compound & symmetry & method & result \\
\hline
ScGaSi2 & P-3m1, trigonal & r2SCAN+SOC & volume of the conventional unit cell (Z = 2) 141.8 Å³; volume per atom 17.72 Å³ \\
Bi3SbTe6 & C2/m, monoclinic & r2SCAN+rVV10 & volume of the conventional unit cell (Z = 4) 1406 Å³ \\
Co2Pd2AsP & P4mm & DFT (r2SCAN) & volume of the conventional unit cell 78.48 Å³; number of formula units Z 1 \\
bcc Ta & - & optB88-vdW & volume of the conventional unit cell 36.26 Å³; number of atoms in the cell 2 \\
CrCoSi & Pnma, orthorhombic & DFT (r2SCAN) & volume of the conventional unit cell (Z = 4) 143.5 Å³; volume per atom 11.96 Å³ \\
OsS2 & Pnnm, orthorhombic & DFT (r2SCAN) & volume of the conventional unit cell 93.50 Å³; number of atoms in the cell 6 \\
AgZn2BO4 & I-42m & DFT-PBEsol & volume of the conventional unit cell 165.4 Å³; number of atoms in the cell 16 \\
YAu4P2F & Cmce & r2SCAN+rVV10 & volume of the conventional unit cell (Z = 8) 1238 Å³; volume per atom 19.35 Å³ \\
SrZnOS & P63mc, hexagonal & r2SCANh & volume of the conventional unit cell (8 atoms) 153.1 Å³ \\
CaGeAs2 & I-42d & DFT-PBEsol & volume of the conventional unit cell 398.8 Å³; number of formula units Z 4; volume per atom 24.93 Å³ \\
LaZnAl2Ga & I4mm & r2SCAN-L & volume of the conventional unit cell 197.6 Å³; number of formula units Z 2; volume per atom 19.76 Å³ \\
RbYGeS3 & P21/m, monoclinic & r2SCAN+rVV10 & volume of the conventional unit cell (Z = 2) 331.4 Å³ \\